When non-crystalline nickel-gold-phosphorus (61 at.% Ni, 22 at.% Au and 17 at.% P) is calculated with r2SCAN (remark: a learned potential made the glass; the alloy has partly unmixed; this method failed its lab check), the total thermal conductivity (100 K) is 2.64 W/(m K), the total thermal conductivity (150 K) is 3.79 W/(m K), the total thermal conductivity (200 K) is 4.90 W/(m K), the total thermal conductivity (250 K) is 5.97 W/(m K), the total thermal conductivity (400 K) is 9.10 W/(m K) and the total thermal conductivity (500 K) is 11.2 W/(m K).

We ran r2SCAN on non-crystalline TaCu (remark: a learned potential made the glass; some cells are partly ordered; this method failed its lab check) and found that its total thermal conductivity (600 K) is 10.2 W/(m K).

When glassy W5IrB4 is calculated with r2SCAN (remark: a learned potential made the glass; this method failed its lab check), the total thermal conductivity (600 K) is 8.96 W/(m K).

We ran r2SCAN on non-crystalline nickel-titanium-aluminum-phosphorus (44 at.% Ni, 27 at.% Ti, 19 at.% Al and 10 at.% P) (remark: a learned potential made the glass; some cells are partly ordered; this method failed its lab check) and found that its total thermal conductivity (100 K) is 1.74 W/(m K), its total thermal conductivity (150 K) is 2.47 W/(m K), its total thermal conductivity (200 K) is 3.13 W/(m K), its total thermal conductivity (250 K) is 3.76 W/(m K), its total thermal conductivity (400 K) is 5.59 W/(m K) and its total thermal conductivity (500 K) is 6.80 W/(m K).

We ran r2SCAN on non-crystalline tantalum-copper (62 at.% Ta and 38 at.% Cu) (remark: a learned potential made the glass; some cells are partly ordered; this method failed its lab check) and found that its total thermal conductivity (100 K) is 2.05 W/(m K), its total thermal conductivity (150 K) is 2.89 W/(m K), its total thermal conductivity (200 K) is 3.70 W/(m K), its total thermal conductivity (250 K) is 4.50 W/(m K), its total thermal conductivity (400 K) is 6.87 W/(m K) and its total thermal conductivity (500 K) is 8.45 W/(m K).

We ran r2SCAN on non-crystalline tungsten-silicon (79 at.% W and 21 at.% Si) (remark: a learned potential made the glass; some cells are partly ordered; this method failed its lab check) and found that its total thermal conductivity (600 K) is 9.72 W/(m K).

When non-crystalline nickel-tantalum-boron (50 at.% Ni, 12 at.% Ta and 38 at.% B) is calculated with r2SCAN (remark: a learned potential made the glass; this method failed its lab check), the total thermal conductivity (600 K) is 8.76 W/(m K).